LaRh2Si2 (I4/mmm) by r2SCAN meta-GGA -> ω_p 4.1 eV, rms Fermi velocity √⟨v_F²⟩ 0.47 ×10⁶ m/s, density of states at the Fermi level for both spins 0.51 per eV per atom, λ 0.43, λ_tr 0.41, phonon energy ħω where cumulative λ_tr(ω) reaches λ_tr/2 19 meV
SrMg2Au (Cmcm) by r2SCAN meta-GGA -> ω_p 4.3 eV, rms Fermi velocity √⟨v_F²⟩ 0.60 ×10⁶ m/s, density of states at the Fermi level for both spins 0.52 per eV per atom, λ 0.29, λ_tr 0.29, phonon energy ħω where cumulative λ_tr(ω) reaches λ_tr/2 12 meV
Au2InGa2 (P63/mmc) by PBEsol + SOC -> ω_p 6.1 eV, rms Fermi velocity √⟨v_F²⟩ 0.89 ×10⁶ m/s, density of states at the Fermi level for both spins 0.36 per eV per atom, λ 0.46, λ_tr 0.44, phonon energy ħω where cumulative λ_tr(ω) reaches λ_tr/2 8.2 meV
Ta4Nb4Ru (I4/mmm) by r2SCAN meta-GGA -> ω_p 5.6 eV, rms Fermi velocity √⟨v_F²⟩ 0.46 ×10⁶ m/s, logarithmic moment ω_ln of the Eliashberg function 14 meV, coupling-weighted RMS phonon energy 18 meV, EPC constant λ × second moment of the phonon energy ⟨ω²⟩ 250 meV², energy below which phonons contribute 50% of the EPC constant λ 17 meV
Ni3Sn-type Ti3In by r2SCAN meta-GGA -> plasma frequency along the a axis 1.9 eV, Drude plasma energy ħω_p in the c direction 2.8 eV